| Formula | Space group | Method | Result |
|---|---|---|---|
| Ir3Al5 | P63/mcm | r2SCAN meta-GGA | volume 15 Å³ per atom |
| PtSe | R-3m | r2SCAN+rVV10 | exfoliation energy 40.4 meV/Å²; exfoliation energy without the dispersion term 16.9 meV/Å² |
| Si: silicon with 2 B, 1 F and 1 H added, and 1 Si removed, in charge state −1, structure 863389 | - | PBEsol | energy from the start -1.15 eV |
| SbAsBr5F3 | P1 | r2SCAN+D4 | magnetic moment 0.0 μB per atom |